Calculated properties

Zn4SSe2Te [P4/mmm] | r2SCAN | average volume per atom: 19.5 Å³/atom
Ni12Ga3Sn [P4/mmm, #123] | r2SCAN | density: 9.35 g/cm³ | signed distance to the hull of all other phases (positive above): 8 meV atom⁻¹ | atomisation energy per atom: 4.46 eV atom⁻¹ | D(EF): 0.56 per eV per atom
wurtzite GaSb [P63mc, #186], Si on the Ga site | HSE06 | (0/+) level relative to the valence band maximum: 0.74 eV | (0/+) level's depth below the conduction band minimum: 0.00 eV
La2Au4InGa3 [P-4m2, #115] | r2SCAN (remark: metallic, and in good metals electrons carry most of the heat) | K/G: 3.28 | vl: 3.57 km/s | shear sound velocity: 1.66 km/s | average speed of sound: 1.87 km/s | Debye characteristic temperature: 200 K | minimum lattice thermal conductivity κ_min: 0.49 W m⁻¹ K⁻¹
Hf6IrAs2 [P-62m, #189] | r2SCAN (remark: metallic, and in good metals electrons carry most of the heat) | K/G: 1.84 | vl: 4.37 km/s | shear sound velocity: 2.45 km/s | average speed of sound: 2.73 km/s | Debye characteristic temperature: 303 K | minimum lattice thermal conductivity κ_min: 0.72 W m⁻¹ K⁻¹
NaRhS2 [P-3m1, #164] | SevenNet-0 (machine-learned potential) | VRH shear modulus G: 22.08 GPa | Young's modulus (Voigt–Reuss–Hill average): 59.44 GPa | C11: 108.3 GPa | C12: 60.72 GPa | C13: 38.65 GPa | C33: 92.91 GPa
TaGe2 [P4/nmm, #129] | r2SCAN | ΔEf: -0.13 eV atom⁻¹
monoclinic Nb6C5 | r2SCAN | Drude plasma frequency: 3.7 eV | Fermi-surface rms of the electron group velocity: 0.42 ×10⁶ m/s | D(EF) including both spins: 0.37 per eV per atom | electron-phonon interaction constant λel-ph: 0.54 | transport e-ph coupling strength (λtr): 0.52 | phonon energy at which the cumulative transport electron-phonon coupling reaches half its total: 28 meV
NbAl2Mn3 [P4/mmm], on the lattice of HfAl2Mn3 | LDA (remark: doubtful: it relaxed to a cell whose proportions differ from the given one's by over 8%) | near-Fermi-level density of states (DOS, window half-width ≈ 0.2 eV): 0.948 states/eV per atom | near-EF spin polarization: -75.89 % | largest atomic spin magnetic moment: 1.756 Bohr magnetons
P63/mmc AuSn(0001) on Pnma NiSi(111) | r2SCAN+rVV10 | ideal work of separation (W_sep): 2.14 J m-2 | closest atomic contact across the interface: 2.42 Å | work function difference (AuSn minus NiSi): -0.21 eV
2H-AlP, holes in the valence band | r2SCAN + spin-orbit coupling | maximum PF/τ at 300 K: 9.2 ×10¹⁰ W/(m K² s) | maximum PF/τ at 600 K: 31 ×10¹⁰ W/(m K² s) | maximum PF/τ at 900 K: 58 ×10¹⁰ W/(m K² s)
MgSn2ZnTe4 [P2/m, #10] | r2SCAN | average volume per atom: 28.6 Å³/atom
α-CaF2, F–H defect pair (F(i)–H(i)) | r2SCAN | metastable (-/0) level relative to the valence band maximum: 6.53 eV | metastable (2-/-) level relative to the valence band maximum: 5.03 eV
C3H7N4Cl [C2/c, #15] | r2SCAN+rVV10 shifted to the HSE06 gap | long-wavelength refractive index: 1.71 | optical dielectric constant: 2.93 | refractive index at a wavelength of 589 nm: 1.74 | optical birefringence (λ → ∞): 0.214 | optical birefringence at 589 nm: 0.229 | reciprocal dispersive power: 38
CaFe2Ni3 [P6/mmm, #191] | TPSS | total magnetic moment per atom: 1.21 μB/atom
Ba2CuF6 [Cmce, #64], at 300 kelvin | r2SCAN | 50% thermal conductivity accumulation frequency at 100 nm grain size: 57 cm⁻¹ | 90% thermal conductivity accumulation frequency at 100 nm grain size: 265 cm⁻¹